Crystal & Symmetry & Theory & Color coordinate L* & a* value & b* & C*$_{ab}$ \\
\hline
ordered Ba$_{1.5}$Ca$_{0.5}$SbO$_{3}$ & P$\bar{3}$m1 & r²SCAN & 57 & 11 & 23 & 26 \\